Q: What does LDA give for FePt2Ni in P4/mmm?
A: The total spin moment per formula unit is 4.45 μB.

Q: What does r2SCAN give for FeCo2Pd in I-4?
A: The total spin moment is 7.03 μB per formula unit.

Task: estimate the HSE06 result for Zn2Si2As3P in C2.
Answer: net moment per formula unit 0.00 μB

Q: What does PBEsol give for Fe2 Mn5 Ni7 in P4/mmm (remark: another spin order may be lower)?
A: The M_tot is 28.17 μB per formula unit.

Task: estimate the r2SCAN result for Mo1 Sb1 Si1 in P4/nmm.
Answer: magnetic moment 0.00 μB/formula unit

Task: estimate the r2SCAN result for Hf1 Nb1 Ti2 in P4/mmm.
Answer: magnetic moment 0.00 μB/formula unit

Task: estimate the PBE result for Al5 Co2 Ga1 in P-6m2.
Answer: M_tot 0.00 μB per formula unit

Task: estimate the r²SCAN+rVV10 result for Al1 B1 N1 P1 in R3m.
Answer: net moment per formula unit 0.00 μB

Q: What does r2SCAN give for Mg3 N2 in P63/mmc?
A: The magnetic moment is 0.00 μB per formula unit.

Task: estimate the PBE result for ScMn6Sn6 in P6/mmm.
Answer: total spin moment 12.75 μB/formula unit

Q: What does r2SCAN give for HfNiP in Pnma?
A: The net moment per formula unit is 0.00 μB.

Task: estimate the PBEsol result for Ti5NbC3 in C2/m.
Answer: magnetic moment 0.00 μB per formula unit

Task: estimate the r2SCAN result for F6 Sr1 Tl1 V1 in P-31c (remark: another spin order may be lower).
Answer: M_tot 2.00 μB per formula unit

Task: estimate the r2SCAN result for NbS in Pnma.
Answer: magnetic moment 0.00 μB/formula unit

Q: What does HSE06 give for SrTi2HfO6 in P-6m2 (remark: another spin order may be lower)?
A: The total magnetic moment per formula unit is 2.02 μB.

Task: estimate the B3LYP result for Nb2B in Cmcm.
Answer: total spin moment 0.00 μB/formula unit